Computed values

With r²SCAN, we obtain for 99Ru Mössbauer spectroscopy of Cu2InO6Ru (C2/c, monoclinic) an isomer shift against Ru metal (Ru) of 0.05 mm/s, a quadrupole coupling (Ru) of 0.48 mm/s, a field gradient Vzz (Ru) of 6.14 ×10²¹ V/m² and a field gradient's asymmetry (Ru) of 0.97.